{"formula": "Y4Sc2InGaN8", "sg": "Pm", "xc": "PET-OMat-S (machine-learned potential)", "unit-cell volume [Å³]": 209.4, "number of formula units Z": 1, "volume per atom [Å³]": 13.09}
{"formula": "SnGe3", "sg": "Imm2", "xc": "r2SCAN+rVV10", "cell volume V [Å³]": 407.2, "number of formula units Z": 4}
{"formula": "ZnAlNO", "sg": "Pmc21", "xc": "PET-MAD-S 1.6 (machine-learned potential)", "unit-cell volume [Å³]": 88.05, "number of atoms in the cell": 8}
{"formula": "Ce3In5", "sg": "Cmcm", "xc": "r²SCAN", "unit-cell volume (Z = 4) [Å³]": 908.5}
{"formula": "In3CrO6", "sg": "R-3", "xc": "r2SCAN+U", "cell volume (hexagonal axes, Z = 6) [Å³]": 734.4}
{"formula": "Pb6As2S9", "sg": "P-3", "xc": "r²SCAN", "unit-cell volume (Z = 1) [Å³]": 465.1, "volume per atom [Å³]": 27.36}
{"formula": "ZrCoSn", "sg": "P-62m", "xc": "r²SCAN", "conventional cell volume [Å³]": 158.8, "number of atoms in the cell": 9}
{"formula": "BaCa2C3N6", "sg": "C2/m", "xc": "PET-OMAD-S (machine-learned potential)", "unit cell volume [Å³]": 381.9, "number of formula units Z": 2}
{"formula": "Sn3BrCl5", "sg": "Amm2", "xc": "r2SCAN+rVV10", "cell volume V (18 atoms) [Å³]": 474.1}
{"formula": "MgSnP2C2", "sg": "Pmm2", "xc": "r²SCAN", "cell volume V [Å³]": 114.1, "number of formula units Z": 1}
{"formula": "CaLa2Te3", "sg": "P-3m1", "xc": "SevenNet-l3i5 (machine-learned potential)", "unit-cell volume [Å³]": 203.6, "number of atoms in the cell": 6}
{"formula": "Ba2Sb2O5", "sg": "P21/c", "xc": "r²SCAN", "volume of the unit cell (18 atoms) [Å³]": 321.7}
{"formula": "Cu2As", "sg": "P4/nmm", "xc": "r²SCAN", "cell volume [Å³]": 83.88, "number of atoms in the cell": 6, "volume per atom [Å³]": 13.98}
{"formula": "SrPb3Ba2B2N6", "sg": "I4mm", "xc": "vdW-DF3-opt1", "volume of the unit cell (Z = 2) [Å³]": 523.3, "volume per atom [Å³]": 18.69}
{"formula": "KTcCl3", "sg": "C2/c", "xc": "r2SCAN+rVV10", "conventional cell volume [Å³]": 982.8, "number of atoms in the cell": 40}
{"formula": "spherocobaltite (CoCO3)", "xc": "vdW-DF2", "unit-cell volume (hexagonal axes, 30 atoms) [Å³]": 300.6}